Calculated properties

orthorhombic ordered YSn0.75Si0.25 (space group Amm2)
functional: PET-OMAD, harmonic, at constant volume, on a structure that the potential relaxed and DFT didn't
harmonic heat capacity at 298 K by a learned potential: 47.8 J/(mol K)

hexagonal Ru2 Th1 (space group P6_3/mmc)
functional: PET-MAD, harmonic, at constant volume, on a structure that the potential relaxed and DFT didn't
harmonic heat capacity at 298 K by a learned potential: 72.6 J/(mol K)

tetragonal ordered Na0.5Li1.5ZrF6 (space group I4_1/acd), element: Na
functional: a learned potential, harmonic, at constant volume, on a structure that the potential relaxed and DFT didn't
harmonic heat capacity at 298 K by a learned potential: 183.6 J/(mol K)

tetragonal Cs1 F7 Rb2 Si1 (space group P4/mbm), element: Rb
functional: a learned potential, harmonic, at constant volume, on a structure that the potential relaxed and DFT didn't
harmonic heat capacity at 298 K by a learned potential: 226 J/(mol K)

CsKNaCuSi4 (space group Ama2)
functional: a learned potential, harmonic, at constant volume, on a structure that the potential relaxed and DFT didn't
harmonic heat capacity at 298 K by a learned potential: 183.2 J/(mol K)

monoclinic B3 Lu1 O8 Si1 (space group P2_1/c)
functional: a learned potential, harmonic, at constant volume, on a structure that the potential relaxed and DFT didn't
harmonic heat capacity at 298 K by a learned potential: 172 J/(mol K)

Ag2TaVO6 (space group Pc)
functional: a learned potential, harmonic, at constant volume, on a structure that the potential relaxed and DFT didn't
harmonic heat capacity at 298 K by a learned potential: 198 J/(mol K)

tetragonal ordered K0.5Na0.5InSe2 (space group I422), element: Na
functional: a learned potential, harmonic, at constant volume, on a structure that the potential relaxed and DFT didn't
harmonic heat capacity at 298 K by a learned potential: 96.0 J/(mol K)

rhombohedral Ca4 O6 Si1 (space group R-3c), element: Ca
functional: a learned potential, harmonic, at constant volume, on a structure that the potential relaxed and DFT didn't
harmonic heat capacity at 298 K by a learned potential: 208 J/(mol K)

K2TlCl3 (space group P4/mmm)
functional: a learned potential, harmonic, at constant volume, on a structure that the potential relaxed and DFT didn't
harmonic heat capacity at 298 K by a learned potential: 145.8 J/(mol K)

hexagonal Na1 P1 Rb2 (space group P6_3/mmc)
functional: a learned potential, harmonic, at constant volume, on a structure that the potential relaxed and DFT didn't
harmonic heat capacity at 298 K by a learned potential: 97.2 J/(mol K)

tetragonal ordered Ba0.4Sr0.6O (space group I4/mmm)
functional: a learned potential, harmonic, at constant volume, on a structure that the potential relaxed and DFT didn't
harmonic heat capacity at 298 K by a learned potential: 45.4 J/(mol K)